monoclinic Rb2Cu3O4 (C2/m, no. 12) by r²SCAN+U+rVV10 -> conventional cell volume 301.3 Å³, number of atoms in the cell 18